Calculated properties

| compound | space group | method | result |
|---|---|---|---|
| LiNi₂P₂ | I4/mmm, No. 139 | DFT-r2SCAN | lowest principal value of ρ_e-ph at room temperature from the r2SCAN functional 18.59 μΩ·cm |
| MgCu₂Si₂(101) slab | I4/mmm, No. 139 | DFT-r2SCAN | γ_surf 1.05 J/m^2 |
| Zr₃TcOs₂ | P3̄m1, No. 164 | PBEsol with the coupling to phonons | γ 5.23 mJ/(mol K²) |
| Ca₂N | R3̄m, No. 166 | DFT-PBEsol | Allen–Dynes logarithmic average frequency 27.8 meV; product λ⟨ω²⟩ of EPC constant and mean square phonon frequency 112 meV² |